First-principles data

We ran DFT-r2SCAN on SrZn2F7 (space group Cmmm) and found that its Fermi-level density of states is 0.37 per eV per atom. When PbGe7 (space group I-42m) is calculated with WC, the volume per atom is 24.9 Å3/atom. When Ba2Mg2B2TeO10 (space group Cmce) is calculated with r2SCAN with spin–orbit coupling, the hole-band spin splitting is 0.00 meV, the valence-band linear Rashba/Dresselhaus spin-splitting coefficient is 0.00 eV Å, the conduction band spin-splitting energy is 0.00 meV and the spin-splitting coefficient α for conduction electrons is 0.00 eV Å. We ran DFT-r2SCAN on BaPt2Si (space group Pnma) and found that its hyperbolic spectral bandwidth Δ(ħω) is 0.00 eV and its average interband contribution to Im(ε) in the 800–2500 nm range is 26. We ran DFT-PBEsol on In2Pb7 (space group P-31m) and found that its volume per atom is 29.2 Å3/atom. We ran DFT-r2SCAN on Co6Ge5 (space group C2/m) and found that its formation energy per atom is -0.01 eV atom⁻¹. When LaZn4Si3 (space group P4/mmm) is calculated with DFT-r2SCAN, the volume per atom is 17.9 Å3/atom. We ran DFT-r2SCAN on LaCdSbO (space group P4/nmm) and found that its O NQCC (absolute value) is 0.241 MHz and its highest ν_NQR(O) is 0.072 MHz. We ran DFT-r2SCAN on Nb2RuPt6 (space group C2/m) and found that its Fermi-level density of states is 0.57 per eV per atom. When MgGa2Te4 (space group R-3m) (at 600 K) is calculated with r2SCAN+rVV10, the cubic-to-harmonic force ratio in percent at classical thermal displacements is 29, the percentage contribution of four-phonon processes to the scattering of heat-carrying phonons is 25 and the percentage contribution of tunneling to thermal conductivity is 4. We ran r2SCAN+D4 on VS2Cl2 (space group P-1) and found that its theoretical E_gap is 1.49 eV. When a (110)-oriented LaYAg2 surface (space group Fm-3m) (10.4 Å film) is calculated with DFT-PBEsol, the workfunction is 3.04 eV. We ran r2SCAN+U on MgVO3 (space group Cmcm) and found that its pressure dependence ∂ν_i/∂P of the highest-frequency vibration is 6.8 cm-1/GPa, its mode Grüneisen parameter γ of the highest optical phonon is 0.82, its lowest Grüneisen parameter among modes from 50 cm-1 upward is -6.6 and its B is 120 GPa. When WPd12In3 (space group P4/mmm) is calculated with DFT-r2SCAN, the average Bader charge of W is 1.17 e, the average Bader charge of Pd is -0.30 e and the average Bader charge of In is 0.82 e. We ran DFT-PBEsol on MgCdZn2Se3S (space group Cm) and found that its relative permittivity ε_r (electronic contribution, averaged over directions) is 6.421 and its static refractive index n(0) averaged over directions is 2.534. We ran DFT-HSE06 on MnFe2Ni3 (space group P4/mmm) and found that its theoretical E_gap is 0.00 eV. We ran DFT-r2SCAN on substitutional Sn on the Si site in amorphous Si4N2O5 (mean over sites) (remark: the same calculation in HSE06 failed its lab check in oxides; a learned potential made the glass) and found that its (+/0) defect level above the top of the valence band is -0.35 eV, its (0/-) defect level above the top of the valence band is 2.69 eV, its (-/2-) defect level above the top of the valence band is 2.55 eV and its (0/2-) defect level above the top of the valence band is 2.62 eV. When CuPt-ordered InGaP2 (space group R3m) is calculated with DFT-r2SCAN, the P 3p orbital occupancy per atom is 3.8 and the barycentre of the filled part of the P 3p band referenced to the valence band edge E_v is -2.88 eV. We ran r2SCAN+rVV10 on ZnInPS (space group R3m) (temperature: 300) and found that its r2SCAN Boltzmann-transport lattice thermal conductivity κ_l along the best-conducting direction at 300 K is 16.81 W m-1 K-1, its average lattice thermal conductivity κ_L at 300 K without isotope scattering (Boltzmann transport equation, r2SCAN) is 15.68 W m-1 K-1, its four-phonon (4ph) share of scattering among the phonons responsible for heat transport at 300 K from the Peierls–Boltzmann equation in r2SCAN is 17.0 %, its phonon mean free path at 50% cumulative lattice thermal conductivity at 300 K (BTE, r2SCAN) is 183.2 nm, its lattice contribution to the thermal conductivity along a at 300 K (Boltzmann transport, r2SCAN functional) is 14.73 W m-1 K-1 and its r2SCAN lattice thermal conductivity κ_L in the b direction at 300 K from the phonon Boltzmann equation is 14.73 W m-1 K-1. We ran DFT-r2SCAN on BaLa2Ti3O10 (space group Cmcm) and found that its 11 component of the elastic stiffness tensor in Voigt notation is 277 GPa, its 12 component of the elastic stiffness tensor in Voigt notation is 102 GPa, its 13 component of the elastic stiffness tensor in Voigt notation is 93.7 GPa, its 22 component of the elastic stiffness tensor in Voigt notation is 149 GPa, its 23 component of the elastic stiffness tensor in Voigt notation is 96.7 GPa and its 33 component of the elastic stiffness tensor in Voigt notation is 300 GPa. When BaCrF5 (space group C2/c) is calculated with r2SCAN+U, the EFG tensor eigenvalue V_zz for Ba is -4.09 ×10²¹ V/m², the Ba quadrupolar asymmetry parameter η_Q is 0.83, the Ba NQCC (absolute value) is 23.3 MHz, the highest ν_NQR(Ba) is 12.9 MHz, the EFG tensor eigenvalue V_zz for Cr is 7.09 ×10²¹ V/m² and the Cr quadrupolar asymmetry parameter η_Q is 0.78. When Bi3SbTe6 (space group R-3m) is calculated with r2SCAN with spin–orbit coupling (remark: The undoped crystal's own electrons and holes change the coefficient by 10 μV/K or more up to 10¹⁹ per cm³ at 300 K, up to 10²⁰ at 600 K and up to 10²⁰ at 900 K, and the second set's often at heavier doping and lower temperature too. Those values hang on the gap, and on giving electrons and holes the same relaxation time. r2SCAN usually makes a gap too narrow. HSE06 gives these bands a gap of 0.12 eV), the Seebeck coefficient S (undoped, DOS scattering, 300 K) is -31 uV/K, the Seebeck coefficient S (undoped, DOS scattering, 600 K) is -91 uV/K and the Seebeck coefficient S (undoped, DOS scattering, 900 K) is -93 uV/K. When SrInGe (space group C2/m) is calculated with DFT-r2SCAN, the 44 component of the elastic stiffness tensor in Voigt notation is 33.8 GPa, the 55 component of the elastic stiffness tensor in Voigt notation is 26.8 GPa, the 66 component of the elastic stiffness tensor in Voigt notation is 20.4 GPa, the 15 component of the elastic stiffness tensor in Voigt notation is -9.3 GPa, the 25 component of the elastic stiffness tensor in Voigt notation is 7.8 GPa and the 35 component of the elastic stiffness tensor in Voigt notation is -2.8 GPa. We ran r2SCAN+rVV10 on amorphous Ta51Al49 oxide (remark: a learned potential made the glass) and found that its volumetric mass density is 5.86 g/cc.